Calculations on Ni6RuPt [P4/mmm] with DFT-r2SCAN yield an average spin moment per Ru atom including induced moments of 1.71 μB and an average spin moment per Pt atom including induced moments of 0.26 μB.
With r2SCAN+rVV10, we obtain for RbOsH2Cl8 [P-1] an average spin moment per Os atom including induced moments of 3 μB.
Calculations on MgFeVO4 [P41] with DFT-r2SCAN yield an average spin moment per Fe atom including induced moments of 4.76 μB and an average spin moment per V atom including induced moments of 1.78 μB.
With DFT-r2SCAN, we obtain for pyrite-type palladium(II) fluoride an average spin moment per Pd atom including induced moments of 2 μB.
With r2SCAN+U, we obtain for Rb3VOF5 [I4mm] an average spin moment per V atom including induced moments of 1 μB.
Calculations on K2TlCu2Cl6 [C2/m] with DFT-r2SCAN yield an average spin moment per Cu atom including induced moments of 0.50 μB.
Calculations on Na4RuN3 [Cc] with DFT-r2SCAN yield an average spin moment per Ru atom including induced moments of 1 μB.
Calculations on BaSrCu2O4 [P4/mmm] with DFT-r2SCAN yield an average spin moment per Cu atom including induced moments of 0.54 μB.
Calculations on SrAgMgF6 [P42nm] with DFT-r2SCAN yield an average spin moment per Ag atom including induced moments of 1 μB.
Calculations on Li4CoPtO6 [C2] with r2SCAN+U yield an average spin moment per Co atom including induced moments of 1 μB.
With DFT-r2SCAN, we obtain for TiZn [Pmma] an average spin moment per Ti atom including induced moments of 1.14 μB.
With DFT-r2SCAN, we obtain for KNa3TcO5 [C2/m] an average spin moment per Tc atom including induced moments of 1 μB.
Calculations on MnAl2I6Br2 [C2/m] with r2SCAN+U+rVV10 yield an average spin moment per Mn atom including induced moments of 5 μB.
With r2SCAN+rVV10, we obtain for Hg2RuBr8 [P-1] an average spin moment per Ru atom including induced moments of 2 μB.
Calculations on Rb2CoAuO4 [Amm2] with r2SCAN+U yield an average spin moment per Co atom including induced moments of 2 μB.
With DFT-r2SCAN, we obtain for NaReBr6 [C2/m] an average spin moment per Re atom including induced moments of 1.99 μB.
With DFT-r2SCAN, we obtain for Ba2Fe2Ti4O13 [C2/m] an average spin moment per Fe atom including induced moments of 4.84 μB.
With r2SCAN+U, we obtain for CaNiCoF6 [P42nm] an average spin moment per Ni atom including induced moments of 2 μB and an average spin moment per Co atom including induced moments of 3 μB.
Calculations on Ba2NiTaO6 [Fm-3m] with DFT-r2SCAN yield an average spin moment per Ni atom including induced moments of 1 μB.
With r2SCAN+U+rVV10, we obtain for KNa2MnCl6 [P1] an average spin moment per Mn atom including induced moments of 4 μB.
Calculations on Ba3MnSn2O9 [P-3m1] with r2SCAN+U yield an average spin moment per Mn atom including induced moments of 3 μB.
With DFT-r2SCAN, we obtain for BaLaIn [P4/nmm] an average spin moment per La atom including induced moments of 0.54 μB.
Calculations on Ba3Fe2InO9 [P-3m1] with DFT-r2SCAN yield an average spin moment per Fe atom including induced moments of 3.49 μB.
Calculations on Zr2Cr3Fe [C2/m] with DFT-r2SCAN yield an average spin moment per Fe atom including induced moments of 1.57 μB.